{"compound": "La2RuAu", "space_group": "Amm2, no. 38", "method": "r2SCAN meta-GGA", "elastic modulus c11 [GPa]": 82.3, "elastic modulus c12 [GPa]": 60.4, "elastic modulus c13 [GPa]": 53.7, "elastic modulus c22 [GPa]": 91.7, "elastic modulus c23 [GPa]": 43.7, "elastic modulus c33 [GPa]": 99.3}